Ga2SiGeTe2 (No. 8)
functional: PET-OMAD-S (machine-learned potential)
remark: doubtful: it includes the strain energy of another functional's geometry
energy of mixing from GaGeTe and GaSiTe in the R-3m structure: 0.697 meV/atom